At the r2SCAN+U+rVV10 shifted to the HSE06 gap level, V$_2$OF$_7$ [Pc] shows a refractive index n (λ → ∞) of 1.83, an electronic part of the relative permittivity (ε$_{el}$) of 3.35, a refractive index at a wavelength of 589 nm of 1.88, a long-wavelength birefringence of 0.115, an optical birefringence at 589 nm of 0.133 and a V-number of 20.
According to r2SCAN+rVV10 shifted to the HSE06 gap, ErTlP$_2$Se$_6$ [P2$_1$] has a refractive index n (λ → ∞) of 2.78, an electronic part of the relative permittivity (ε$_{el}$) of 7.72, a refractive index at a wavelength of 589 nm of 3.08, a long-wavelength birefringence of 0.093, an optical birefringence at 589 nm of 0.099 and a lowest photon energy with direct absorption coefficient α$_{dir}$ ≥ 1 μm⁻¹ of 2.43 eV.
At the r2SCAN shifted to the HSE06 gap level, RhAuS$_2$ [R-3m] shows a refractive index n (λ → ∞) of 3.24, an electronic part of the relative permittivity (ε$_{el}$) of 10.5, a refractive index at a wavelength of 589 nm of 3.81, a long-wavelength birefringence of 0.228, an optical birefringence at 589 nm of 0.476 and a lowest photon energy with direct absorption coefficient α$_{dir}$ ≥ 1 μm⁻¹ of 2.34 eV.
According to r2SCAN shifted to the HSE06 gap, W$_2$AgErO$_8$ [C2/m] has a refractive index n (λ → ∞) of 2.15, an electronic part of the relative permittivity (ε$_{el}$) of 4.62, a refractive index at a wavelength of 589 nm of 2.21, a long-wavelength birefringence of 0.038, an optical birefringence at 589 nm of 0.046 and a V-number of 29.